Computed values

Within r2SCAN with HSE06 band edges, the point defect Al_Be in stannite SnBeCu2S4 (remark: further charges may be stable) is found to have a (1+/0) CTL above the VBM of 1.13 eV and a (1+/0) CTL below the CBM of 0.03 eV. Within PBEsol + spin-orbit coupling, Re3N (space group P-6m2) is found to have an ωp (E ∥ a) of 5.6 eV and an ωp (E ∥ c) of 6.9 eV. Within r2SCAN + spin-orbit coupling, ScAuCaSe3 (space group P21/m, #11) (remark: The undoped crystal's own electrons and holes change the coefficient by 10 μV/K or more up to 10¹⁹ per cm³ at 300 K, up to 10²⁰ at 600 K and up to 10²⁰ at 900 K, and the second set's often at heavier doping and lower temperature too. Those values hang on the gap, and on giving electrons and holes the same relaxation time. r2SCAN usually makes a gap too narrow. HSE06 gives these bands a gap of 0.18 eV) is found to have an electrical conductivity per relaxation time σ/τ of the undoped material in its most conductive direction at 300 K of 3.4 ×10¹⁸ per Ω m s, an electrical conductivity per relaxation time σ/τ of the undoped material in its most conductive direction at 600 K of 8.8 ×10¹⁸ per Ω m s, an electrical conductivity per relaxation time σ/τ of the undoped material in its most conductive direction at 900 K of 14 ×10¹⁸ per Ω m s, an undoped electrical conductivity normalised by relaxation time τ (second principal axis, 300 K) of 2.2 ×10¹⁸ per Ω m s, an undoped electrical conductivity normalised by relaxation time τ (second principal axis, 600 K) of 6.0 ×10¹⁸ per Ω m s and an undoped electrical conductivity normalised by relaxation time τ (second principal axis, 900 K) of 9.8 ×10¹⁸ per Ω m s. Within r2SCAN+U+rVV10, W2NCl8 (space group P-1, #2) is found to have a Vzz(W) of -14.9 ×10²¹ V/m², a η of the EFG at W of 0.30, a Vzz(N) of 3.61 ×10²¹ V/m², a η of the EFG at N of 0.99, an unsigned quadrupole coupling constant (QCC) of N of 1.78 MHz and a max. NQR freq. (N) of 1.78 MHz. Within r2SCAN+rVV10, C18H16FNO2 (space group P21, #4) is found to have an E_form of -0.21 eV per atom. Within r2SCAN with HSE06 band edges, B on N's site in Mg8B5N10I (space group Imma) (site 16j at 0.14 0.12 0.1) (remark: further charges may be stable) is found to have a (4+/3+) CTL above the VBM of 0.46 eV, a (4+/3+) CTL below the CBM of 3.48 eV, a (3+/1+) CTL above the VBM of 1.28 eV, a (3+/1+) CTL below the CBM of 2.65 eV, a (1+/0) CTL above the VBM of 1.90 eV and a (1+/0) CTL below the CBM of 2.03 eV. SnMoO4 (space group I41md) was studied in r2SCAN+U and HSE06, where its highest longitudinal-optic (LO) polar mode frequency equals 731 1/cm. Within GGA-PBEsol, Ag3Mn (space group Pm-3m, #221) (cell parameters taken from MnPt3) is found to have a compression modulus of 202 GPa. Within r²SCAN, ScZnCsF6 (space group Imma, #74) is found to have a Zn–F nearest-neighbor distance of 1.97 Å, a Sc–F nearest-neighbor distance of 2.00 Å and a Cs–F nearest-neighbor distance of 3.08 Å. Within r²SCAN, monoclinic CaSi2O5 is found to have a hole effective mass at 9 degrees from the crystallographic a direction of 1.4 m_e, a hole effective mass at 9° from the normal to the ab plane of 4.3 m_e and an effective mass of holes in the b direction of 15 m_e. Within r2SCAN+U, Fe4Zn3Bi6O24 (space group P-1, #2) is found to have a n(Bi 6s) per atom summed over filled states of 1.0, an occupied Bi 6s band centre relative to the VBM of -9.29 eV, a n(Bi 6p) per atom summed over filled states of 1.1, an occupied Bi 6p band centre relative to the VBM of -4.35 eV, a n(Zn 3d) per atom summed over filled states of 9.9 and an occupied Zn 3d band centre relative to the VBM of -4.70 eV. Pd2IrMg4 (space group R-3m, #166) was studied in r²SCAN, where its real relative permittivity (n² − k²) at 633 nm equals -11 and its dielectric loss factor ε″ at 633 nm wavelength equals 17.